{"compound": "Sn3Cs2Sb2S10", "space_group": "P2_1/c", "method": "r²SCAN+rVV10", "isochoric specific heat at 298 K [J/(g K)]": 0.330}
{"compound": "Zn2MgN2", "space_group": "P-3m1", "method": "r²SCAN", "isochoric specific heat at 298 K [J/(g K)]": 0.558}
{"compound": "orthorhombic TiNd2O5", "method": "r²SCAN", "isochoric specific heat at 298 K [J/(g K)]": 0.377}
{"compound": "GdSO5H", "space_group": "P2_1/c", "method": "r²SCAN", "isochoric specific heat at 298 K [J/(g K)]": 0.461}